With PBE, we obtain for kappa-NiMo$_4$Hf$_9$ a unit-cell volume (Z = 2) of 550.2 Å³.
With PBEsol, we obtain for IrTi$_3$Zr$_2$ [No. 166] a unit-cell volume (hexagonal axes) of 319.6 Å³, a number of formula units Z of 3 and a volume per atom of 17.76 Å³.
With PET-MAD-S 1.6 (machine-learned potential), we obtain for SnZnF$_6$ [No. 148] a unit cell volume (hexagonal axes) of 265.3 Å³ and a number of atoms in the cell of 24.
Calculations on In$_6$CuRh$_5$ [No. 164] with r²SCAN+rVV10 yield a conventional cell volume (12 atoms) of 195.8 Å³.
Calculations on HgKCs$_3$Se$_3$ [No. 190] with r²SCAN+rVV10 yield a volume of the unit cell of 636.8 Å³, a number of formula units Z of 2 and a volume per atom of 39.80 Å³.
Calculations on Ir$_2$ZrHfSb$_2$ [No. 111] with PBEsol yield a unit cell volume of 254.0 Å³ and a number of formula units Z of 2.
Calculations on AgLaCa$_2$F$_8$ [No. 139] with PET-MAD-S 1.6 (machine-learned potential) yield a cell volume V (24 atoms) of 349.5 Å³ and a volume per atom of 14.56 Å³.
Calculations on B3 BeSe with r²SCAN+rVV10 yield a cell volume of 136.5 Å³ and a number of formula units Z of 4.
Calculations on InTiWN2 [P4mm] with r²SCAN yield a cell volume (Z = 12) of 831.6 Å³.
With r²SCAN, we obtain for Pb$_2$Rh$_3$Sr [No. 191] a unit-cell volume (Z = 1) of 132.1 Å³.
With PBE, we obtain for Ta$_2$AsP [No. 7] a unit cell volume of 134.2 Å³ and a number of formula units Z of 2.
With r²SCAN, we obtain for ZrHfO$_4$ [No. 166] a cell volume (hexagonal axes) of 389.3 Å³ and a number of atoms in the cell of 36.
With r²SCAN, we obtain for LuSiO2(BO3) [P21/c] a volume of the unit cell of 372.2 Å³ and a number of formula units Z of 4.
With rSCAN, we obtain for Ti2RuAl3 [P3m1] a conventional cell volume of 95.05 Å³, a number of formula units Z of 1 and a volume per atom of 15.84 Å³.
With SCAN, we obtain for HfNbO₄ [P2₁] a cell volume V (Z = 2) of 134.3 Å³ and a volume per atom of 11.19 Å³.
Calculations on TcVO$_4$ [No. 109] with r²SCAN yield a cell volume of 250.1 Å³ and a number of atoms in the cell of 24.